{"compound": "KCaCuH4", "space_group": "P21/m", "method": "r2SCAN meta-GGA", "b-axis hole effective mass [m_0]": 2.2, "effective hole mass along a direction tilted 5° from the c axis [m_0]": 5.0, "m* of holes at 5° from the normal to (100) [m_0]": 6.3}
{"compound": "tetragonal zirconium manganese germanide (ZrMnGe)", "space_group": "I4/mmm", "system": "uniaxially strained by +2.25% along [001]", "method": "PBEsol+SOC", "net magnetic moment μ [μ_B/atom]": 0.61}
{"compound": "CrN", "space_group": "F-43m", "method": "r2SCAN meta-GGA", "real permittivity ε′ at 633 nm": -4.5, "ε2 at 633 nm": 16}
{"compound": "PdNF", "space_group": "P-1", "method": "r2SCAN+rVV10", "elastic tensor component C11 [GPa]": 48.5, "elastic tensor component C12 [GPa]": 62.1, "elastic tensor component C13 [GPa]": 33.5, "elastic tensor component C22 [GPa]": 123, "elastic tensor component C23 [GPa]": 55.8, "elastic tensor component C33 [GPa]": 122}